First-principles data

## TaWO4 in Cmmm, No. 65
PBEsol results
volume of the conventional unit cell (Z = 2): 136.3 Å³
volume per atom: 11.36 Å³

## Zr3RhGa5 in P-62m, No. 189
rev-vdW-DF2 results
volume of the unit cell: 155.8 Å³
number of atoms in the cell: 9

## PbMnO(BO3) in Pnma, No. 62
r2SCAN results
cell volume V (Z = 4): 347.8 Å³
volume per atom: 12.42 Å³

## LaHBr2 in P63/mmc, No. 194
PBE results
cell volume V: 234.7 Å³
number of formula units Z: 2

## PdTe2 in Pa-3, No. 205
PET-MAD-S 1.6 (machine-learned potential) results
unit cell volume: 303.4 Å³
number of atoms in the cell: 12
volume per atom: 25.29 Å³

## Cu3Ag6In2 in C2/m, No. 12
PBEsol results
conventional cell volume (Z = 2): 353.0 Å³

## YTiTaO6 in P2/m, No. 10
r2SCANh results
unit cell volume (18 atoms): 222.7 Å³
volume per atom: 12.37 Å³

## CaYAlO4 in Cmcm
r2SCAN results
cell volume: 312.8 Å³
number of atoms in the cell: 28

## Cs14Zr7AsF39 in P3, No. 143
r2SCAN results
unit cell volume: 1264 Å³
number of formula units Z: 1

## Mg5ZnTeS2Se3 in P1, No. 1
OFR2 results
volume of the unit cell: 298.7 Å³
number of formula units Z: 1

## KNaY2ZrSb2Cl2 in P4/nmm, No. 129
r2SCAN results
cell volume V (18 atoms): 498.6 Å³

## Mn3Ni4Al in I4/mmm
r2SCAN results
volume of the conventional unit cell: 195.4 Å³
number of atoms in the cell: 16
volume per atom: 12.21 Å³

## Y2HfTi3Ir4 in C222, No. 21
PBEsol results
cell volume (20 atoms): 387.7 Å³

## Hf2Mn3Fe in P63/mmc, No. 194
r2SCAN results
cell volume (Z = 2): 184.0 Å³
volume per atom: 15.33 Å³

## NbMo3 in Cmmm
PBE results
unit cell volume: 130.5 Å³
number of formula units Z: 2

## PtAl4 in I4/mmm, No. 139
MS1 results
unit-cell volume: 155.6 Å³
number of atoms in the cell: 10